Calculated properties

Compound, Space group, Case, Theory, Result
Cu3S2F2, P2_1/c, -, r2SCAN meta-GGA, elastic constant C44 19.2 GPa; elastic constant C55 21.9 GPa; elastic constant C66 11.9 GPa; elastic constant C15 -9.4 GPa; elastic constant C25 8.8 GPa; elastic constant C35 -18.1 GPa
ordered ZnTe0.25Se0.75, P-43m, "zinc diffusion via vacancies, ion charge: 2, path: the easiest", HSE06 on a learned potential's paths, migration barrier Em 1.05 eV
orthorhombic Pd3Te2(010) on tetragonal ZnGeAs2(110), -, -, r²SCAN+rVV10, shortest interatomic distance across the interface 2.42 angstrom; interfacial dipole shift -0.16 eV
Zr4CuC2N, R-3m, -, r2SCAN meta-GGA, mean imaginary part of the interband dielectric function from 800 to 2500 nm 23
Li2Si3O7, Pbcm, -, r2SCAN meta-GGA, Vzz(Li) 0.09 ×10²¹ V/m²; electric field gradient asymmetry η at the lithium nucleus 0.72; magnitude of the Li quadrupole coupling constant 0.087 MHz; highest nuclear quadrupole resonance frequency of lithium 0.047 MHz
RuCu8, I4/mmm, -, MACE-MPA-0 (machine-learned potential), bulk modulus B0 145 GPa
Sr2Ni3RhGe4, P-4m2, -, r2SCAN meta-GGA, average Sr Bader charge 1.36 e; average Ni Bader charge -0.37 e; average Rh Bader charge -0.68 e; average Ge Bader charge -0.23 e
BaCaSn2O6, R32, -, rigid-ion Morse (force field), lowest optical-branch frequency at the BZ center (negative for an imaginary mode) -69.69 cm^-1
Zr5FeZn4, P4/mmm, -, mBEEF, theoretical energy gap 0.00 eV
TlV5S8, Cm, -, r2SCAN meta-GGA, elastic constant C44 44.5 GPa; elastic constant C55 35.0 GPa; elastic constant C66 43.4 GPa; elastic constant C15 1.2 GPa; elastic constant C25 7.0 GPa; elastic constant C35 13.0 GPa
LuBi(BO3)2, R-3, "lutetium-site vacancy (V_Lu), in the growth that favours it most", r²SCAN with HSE06 band edges, defect formation enthalpy with the Fermi energy at midgap 0.36 eV
FeBrCl2, Imma, -, r²SCAN+U+rVV10, me* 7.80 m₀